{"formula": "glassy ITZO (Sn:Zn:In = 40:39:21)", "xc": "r²SCAN", "remark": "a learned potential made the glass", "static dielectric constant": 14.337}
{"formula": "amorphous Hf75Lu25 oxynitride with 50% N", "xc": "r²SCAN", "remark": "a learned potential made the glass", "static dielectric constant": 23.4}
{"formula": "glassy Te-Se-Ge (33 at.% Se and 31 at.% Ge, balance Te)", "xc": "r²SCAN", "remark": "a learned potential made the glass", "static dielectric constant": 17.262}
{"formula": "glassy (Zr0.52Ge0.48)O2", "xc": "r²SCAN", "remark": "a learned potential made the glass", "static dielectric constant": 13.243}
{"formula": "amorphous Si71H16N13 at 2.346 g/cm³", "xc": "r²SCAN", "remark": "a learned potential made the glass", "static dielectric constant": 13.534}
{"formula": "amorphous Hf86Ti14 oxide", "xc": "r²SCAN", "remark": "a learned potential made the glass", "static dielectric constant": 21.9}
{"formula": "glassy silicon phosphorus aluminum oxide (Si0.59P0.25Al0.16O2.045)", "xc": "r²SCAN", "remark": "a learned potential made the glass", "static dielectric constant": 3.987}
{"formula": "amorphous Si64B36 oxynitride with 26% N", "xc": "r²SCAN", "remark": "a learned potential made the glass", "static dielectric constant": 4.31}
{"formula": "glassy silicon germanium aluminum zirconium oxide (Si0.57Ge0.19Al0.12Zr0.12O1.94)", "xc": "r²SCAN", "remark": "a learned potential made the glass", "static dielectric constant": 5.45}
{"formula": "glassy (Hf0.5Zr0.27Si0.23)O2", "xc": "r²SCAN", "remark": "a learned potential made the glass", "static dielectric constant": 14.751}
{"formula": "glassy tantalum zinc silicon oxide (Ta0.54Zn0.3Si0.16O1.97)", "xc": "r²SCAN", "remark": "a learned potential made the glass", "static dielectric constant": 14.040}